Simulation summary

Within GGA-PBEsol, ZrPtGe (space group F-43m) is found to have a volume of the unit cell of 230.1 Å³ and a number of formula units Z of 4. Within GGA-PBEsol, InGa2AlAs4 (space group I-4) is found to have a unit cell volume (16 atoms) of 384.2 Å³ and a volume per atom of 24.01 Å³. Within PET-OMAD-S (machine-learned potential), ZrTiGe2 (space group Cmmm) is found to have a volume of the unit cell of 136.8 Å³ and a number of formula units Z of 2. Within r²SCAN, EuBi2 (space group Cmcm) is found to have a cell volume V of 384.1 Å³ and a number of formula units Z of 4. Na2Li4Au3In3 (space group I-4m2) was studied in r²SCAN, where its volume of the conventional unit cell equals 444.0 Å³, its number of atoms in the cell equals 24 and its volume per atom equals 18.50 Å³. Ca2AgSi (space group Fm-3m) was studied in PET-OMAD-S (machine-learned potential), where its volume of the unit cell equals 364.9 Å³ and its number of formula units Z equals 4. Hf2NbMn3 (space group R-3m) was studied in r²SCAN, where its unit cell volume (hexagonal axes) equals 291.5 Å³, its number of atoms in the cell equals 18 and its volume per atom equals 16.19 Å³. LiSr2AgAs2 (space group P-6m2) was studied in AM05, where its conventional cell volume equals 143.0 Å³, its number of formula units Z equals 1 and its volume per atom equals 23.84 Å³. Within GGA-PBEsol, orthorhombic ZnSb (space group Pbca) is found to have a unit-cell volume of 380.8 Å³ and a number of formula units Z of 8. Zr4C3O (space group Cmmm) was studied in GGA-PBEsol, where its unit cell volume (16 atoms) equals 200.2 Å³ and its volume per atom equals 12.51 Å³. Within AM05, Ba5(BO3)3F (space group Pnma) is found to have a unit cell volume of 1164 Å³ and a number of formula units Z of 4. Ni2RhPt (space group P4/mmm) was studied in r²SCAN, where its unit cell volume equals 51.12 Å³, its number of formula units Z equals 1 and its volume per atom equals 12.78 Å³. Within r²SCAN, YPt2Ge (space group Pnma) is found to have a volume of the conventional unit cell (Z = 4) of 291.5 Å³. Within DFT-LDA, NbGe2 (space group I4/mmm) is found to have a unit cell volume of 94.06 Å³ and a number of formula units Z of 2. Within GGA-PBEsol, Na2InGaH4 (space group Amm2) is found to have a unit cell volume of 252.2 Å³ and a number of atoms in the cell of 16. Within DFT-LDA, WAl8 (space group I4/mmm) is found to have a unit cell volume of 276.9 Å³ and a number of formula units Z of 2. LiAg3I4 (space group I-42m) was studied in r²SCAN, where its conventional cell volume equals 557.6 Å³, its number of atoms in the cell equals 16 and its volume per atom equals 34.85 Å³. gamma-CuCl was studied in GFN1-xTB (tight binding), where its conventional cell volume (Z = 4) equals 167.1 Å³. Within r²SCAN, KGd3MgHfO8 (space group P-42_1m) is found to have a conventional cell volume of 777.8 Å³ and a number of atoms in the cell of 56. WRuNiSi3 (space group R3m) was studied in GGA-PBEsol, where its unit-cell volume (hexagonal axes, 18 atoms) equals 262.4 Å³. Y3Rh2AuIn3 (space group P-62m) was studied in GGA-PBEsol, where its conventional cell volume equals 189.9 Å³ and its number of atoms in the cell equals 9. Ba3Ca3SeS5 (space group Cm) was studied in GGA-PBEsol, where its volume of the conventional unit cell (24 atoms) equals 655.6 Å³. PtGeTe (space group P2_13) was studied in r²SCAN+rVV10, where its unit cell volume equals 246.7 Å³ and its number of formula units Z equals 4. Within DFT-LDA, V2SSe3 (space group P3m1) (remark: doubtful) is found to have a unit-cell volume of 108.7 Å³ and a number of formula units Z of 1. half-Heusler MgNiSb (space group F-43m) was studied in r²SCAN, where its volume of the conventional unit cell equals 219.6 Å³ and its number of formula units Z equals 4. Hg2TeO3 (space group Pma2) was studied in r²SCAN+D3(BJ), where its cell volume (12 atoms) equals 235.6 Å³. Within r²SCAN, MnCo3 (space group Immm) is found to have a cell volume (8 atoms) of 92.40 Å³. Ga2PAs (space group Cm) was studied in revPBE+D3(BJ), where its volume of the unit cell (16 atoms) equals 340.1 Å³. NaLi4F5 (space group Cmc2_1) was studied in r²SCAN, where its unit cell volume (40 atoms) equals 431.2 Å³. Co5Al3 (space group Im-3m) was studied in HSE, where its unit cell volume (16 atoms) equals 191.0 Å³ and its volume per atom equals 11.94 Å³. ZrAuGa2 (space group P4/mmm) was studied in r²SCAN, where its unit-cell volume equals 69.85 Å³, its number of atoms in the cell equals 4 and its volume per atom equals 17.46 Å³. Within HSE, Ir3Mg (space group Cmmm) is found to have a unit cell volume of 113.8 Å³ and a number of atoms in the cell of 8.